DFT results

| formula | space group | method | avg. mh* [m_e] |
|---|---|---|---|
| GeSbO₃(AsO₄) | P2₁, no. 4 | r2SCAN+rVV10, averaged at 300 K | 5.72 |